When Cs2V4O9 (P42/m) is calculated with r2SCAN+U, the ΔE_hull is 0.0 meV atom⁻¹ and the ρ is 4.06 g/cm³.
We ran r2SCAN+U on CoTiRuO₆ (P-31c) and found that its Fermi-level DOS projected onto Co 3d orbitals (per eV per Co atom) is 0.41, its Fermi-level DOS projected onto Ti 3d orbitals (per eV per Ti atom) is 0.046, its Fermi-level DOS projected onto Ru 4d orbitals (per eV per Ru atom) is 0.69 and its Fermi-level DOS projected onto O 2p orbitals (per eV per O atom) is 0.23.